compound; symmetry; system; method; remark; ω_max(Γ) [cm^-1]; experimental value
Ruddlesden-Popper Rb3Cd2Cl7; -; -; r2SCAN+rVV10; without LO-TO splitting; 264; -
Cd2Pb2SeTe3; R3m, rhombohedral; cell parameters taken from Cd2Hg2SeTe3; PET-OMAD-S (machine-learned potential); without LO-TO splitting; 201; -
wurtzite BeO; P63mc; +6.75% shear strain between [1-100] and [11-20]; DFT (r2SCAN); without LO-TO splitting; 899; unstrained BeO (bromellite, P63mc): highest zone-centre phonon 1097 cm⁻¹ (Raman)
B3GaP4; P3m1, trigonal; -; hybrid DFT (HSE06); without LO-TO splitting; 790; -
Ti4PbSiN2; P2/m, monoclinic; -; PET-OMAD-S (machine-learned potential); without LO-TO splitting; 628; -
MnRhAsO6; P-31c, trigonal; -; r2SCAN+U; "has imaginary modes; without LO-TO splitting"; 662; -
Ba2Cu2CoO2S2; I4/mmm; -; DFT (r2SCAN); without LO-TO splitting; 478; -
Sc3AgGa2; P4/mmm, tetragonal; -; DFT (r2SCAN); without LO-TO splitting; 228; -
Cd2Be3S3Se2; R3m, rhombohedral; -; hybrid DFT (HSE06); without LO-TO splitting; 627; -
PbSi4O9; C2; -; hybrid DFT (HSE06); without LO-TO splitting; 1068; -
Mg2SeTe; R3m; -; DFT-PBEsol; without LO-TO splitting; 296; -
BaNb4O6; P4/mmm, tetragonal; -; DFT (r2SCAN); without LO-TO splitting; 561; -
Ca2LaTaO6; R-3, rhombohedral; -; B3LYP; without LO-TO splitting; 755; -
CoNi3Ag2; P2/m; -; DFT-PBEsol; without LO-TO splitting; 280; -
Zr2Zn3Ge; Pmm2, orthorhombic; -; SevenNet-0 (machine-learned potential); without LO-TO splitting; 240; -
Cd2Zn3S2Se3; R3m, rhombohedral; biaxially strained by +1% in the (11-20) plane; hybrid DFT (HSE06); without LO-TO splitting; 317; -
CoRhAl6; R3m, rhombohedral; -; SevenNet-0 (machine-learned potential); without LO-TO splitting; 389; -
ScAlN2; C2/m, monoclinic; -; hybrid DFT (HSE06); without LO-TO splitting; 729; -
PtPbBiO6; P312, trigonal; -; SevenNet-0 (machine-learned potential); without LO-TO splitting; 519; -
FeGa2Se4; I-4, tetragonal; -; DFT (r2SCAN); without LO-TO splitting; 247; -
KAlSbH; R3m, rhombohedral; -; DFT-PBEsol; without LO-TO splitting; 1547; -
CuFeSe2; P-42m; -; DFT (r2SCAN); without LO-TO splitting; 256; -
Sr2Zn4AlGaGe2; Amm2, orthorhombic; -; DFT (r2SCAN); without LO-TO splitting; 320; -
Pb4SSe2Te; C2/m, monoclinic; -; DFT (r2SCAN); without LO-TO splitting; 172; -
SrAu3Ga; I4mm, tetragonal; -; MACE-MPA-0 (machine-learned potential); without LO-TO splitting; 186; -
TiZrS2Se2; P-3m1, trigonal; under 6 GPa; HSE06+D3(BJ); without LO-TO splitting; 400; -
V2O3; P-1, triclinic; -; r2SCAN+U; without LO-TO splitting; 690; -
Ir2B3; P6_3/mmc, hexagonal; -; DFT-PBEsol; without LO-TO splitting; 677; -
Ru3Zn; P4/mmm, tetragonal; cell parameters taken from Co3Zn; DFT-PBEsol; without LO-TO splitting; 381; -
C32H34N2O2S2; P-1, triclinic; under 1.5 GPa; HSE06+D3(BJ); "doubtful: the cell isn't fully relaxed; without LO-TO splitting"; 3264; -
Ti2Ge; P6_3/mmc, hexagonal; cell parameters taken from Ti2Sn; DFT (r2SCAN); without LO-TO splitting; 246; -
Co3Ag2Cu; C2/m; -; EAM (force field); without LO-TO splitting; 259; -